Measurements on VO2 (P42/mnm) find a density of 4.67 g/cm³ (rutile). We ran r²SCAN+U on rutile vanadium dioxide and found that its crystal density is 4.67 g/cm3 and its decomposition energy (negative if stable) is -7 meV/atom. When the (110) surface plane of indium(III) sulfide (In2S3) [I4_1/amd, tetragonal] (outermost layer a half layer of In, subsurface In3S6) is calculated with DFT-r2SCAN, the In surface-atom displacement along the outward normal, referenced to the slab center is -1.37 Å. When CsRbNa2S2 [P4mm, tetragonal] is calculated with DFT-HSE06, the calculated bandgap energy is 3.45 eV. We ran DFT-r2SCAN on BaMg2Sb2O8 [R-3, rhombohedral] and found that its compression modulus is 51 GPa. When interstitial B in amorphous InGaZnO4 (mean over sites) is calculated with DFT-HSE06 (remark: this method failed its lab check; a learned potential made the glass; only 1 of 6 sites gave a value), the transition level (+3/+1) above E_v is 2.88 eV and the transition level (+3/+1) below E_c is -0.09 eV. When double perovskite Sr2ZnUO6 is calculated with DFT-r2SCAN, the EFG V_zz (Sr) is -4.43 ×10²¹ V/m², the EFG asymmetry parameter η at the Sr site is 0.53, the Sr quadrupolar coupling constant C_Q (absolute value) is 32.7 MHz, the highest-frequency Sr NQR line is 5.32 MHz, the EFG V_zz (Zn) is -0.47 ×10²¹ V/m² and the EFG asymmetry parameter η at the Zn site is 0.77. When Sc6MnSb2 [P-62m, hexagonal] is calculated with DFT-r2SCAN, the elastic constant C11 is 131 GPa, the elastic constant C12 is 43.6 GPa, the elastic constant C13 is 46.9 GPa, the elastic constant C33 is 85.2 GPa and the elastic constant C44 is 53.7 GPa. When TlPdF6 [P-1, triclinic] is calculated with DFT-r2SCAN, the EFG V_zz (Tl) is -21.6 ×10²¹ V/m² and the EFG asymmetry parameter η at the Tl site is 0.12. We ran DFT-r2SCAN on ZrPdZnIn [F-43m] and found that its bare intraband plasma frequency ħω_p is 4.96 eV, its position of the lowest plasmon resonance is 13.21 eV, its onset of interband transitions is 0.55 eV, its solar absorptance of an opaque sample is 48 %, its light transmittance τ_v of a 10 nm layer is 30 % and its average interband dielectric loss factor ε″ over the 800–2500 nm band is 13. We ran DFT-HSE06 on LiVTe2 [P6_3/mmc, hexagonal] (biaxially strained by -1% in the (0001) plane) and found that its a is 3.613 Å, its c is 14.71 Å, its crystal density is 6.256 g/cm3, its average distance from each atom to its closest neighbor is 2.728 Å, its distance from tellurium to the closest atom in its first coordination shell is 2.672 Å and its longest center-to-vertex distance in the Te coordination polyhedron is 2.894 Å. We ran r²SCAN+rVV10 on Na3ThI7 [Cm] and found that its distance to the convex hull is 67 meV/atom, its atomization energy per atom is 3.18 eV atom⁻¹, its crystal density is 4.24 g/cm3 and its spin-orbit-corrected formation energy per atom is -1.359 eV atom⁻¹. We ran DFT-r2SCAN on Mn5PtCo6 [Cmmm, orthorhombic] and found that its cell volume per atom is 12.2 Å³/atom. We ran DFT-r2SCAN on GdPaMn4Si4 [P4/mmm, tetragonal] and found that its site-projected magnetic moment of Gd is 7.14 Bohr magnetons. We ran HSE06+SOC on holes in PbSnTe2 [R3m] and found that its Seebeck coefficient at 300 K and a carrier concentration of 1e+18 cm⁻³ is 226 μV K⁻¹, its Seebeck coefficient at 300 K and a carrier concentration of 1e+19 cm⁻³ is 165 μV K⁻¹, its Seebeck coefficient at 300 K and a carrier concentration of 1e+20 cm⁻³ is 91 μV K⁻¹ and its Seebeck coefficient at 300 K and a carrier concentration of 1e+21 cm⁻³ is 23 μV K⁻¹. We ran DFT-r2SCAN on Y3Co2In3 [C2/m, monoclinic] and found that its In 5p orbital occupancy per atom is 2.4 and its occupied In 5p band centre relative to E_F is -2.39 eV. We ran r²SCAN+rVV10 on rhombohedral Ba2NF(10-14) on cubic silicon(110), coincidence cell 2 and found that its separation work is 1.44 J m⁻², its smallest cross-interface atomic separation is 1.70 Å and its potential step due to the interface dipole is -2.88 eV. When La3Cu [Pnma, orthorhombic] is calculated with r²SCAN+SOC, the near-Fermi-level density of states (DOS, window half-width ≈ 0.4 eV) is 1.173 states/eV per atom. We ran DFT-PBEsol on a (11-20) slab of Ti6GaN (with a thickness of about 12 Å, orientation given in the ordered crystal's own axes) and found that its electron work function is 3.74 eV. When Hf on Sr's site in perovskite SrHfS3 [Pnma] (in the growth that favours it most) is calculated with r²SCAN with HSE06 band edges (remark: further charges may be stable), the defect formation energy at mid-gap is -0.35 eV. When AlB5N6 [P3m1] (at 5 GPa) is calculated with DFT-r2SCAN, the cell volume per atom is 6.5 Å³/atom. When Y3Au5Al6 [Pmmn] is calculated with DFT-r2SCAN, the Fermi-level density of states g(E_F) in the presence of SOC is 0.38 per eV per atom. We ran r²SCAN shifted to the HSE06 gap on CuS2O7 [P-1, triclinic] and found that its RI (long-wavelength limit) is 1.60, its electronic dielectric constant is 2.56, its index of refraction at 589 nm is 1.62, its birefringence Δn at long wavelengths is 0.089, its Δn at 589 nm is 0.105 and its Abbe coefficient is 43. We ran vdW-DF3-opt1 on W6Ni7 (10-11) [R-3m, rhombohedral] (12.1 Å slab) (remark: doubtful: it includes the strain energy of another functional's geometry) and found that its surface energy σ is 3.34 J m⁻². We ran r²SCAN+rVV10 on Y2TeI2 [R-3m, rhombohedral] and found that its crystal density is 5.44 g/cm3, its decomposition energy (negative if stable) is 13 meV/atom, its atomization energy per atom is 4.31 eV atom⁻¹ and its total density of states (TDOS) at E_F is 0.45 per eV per atom.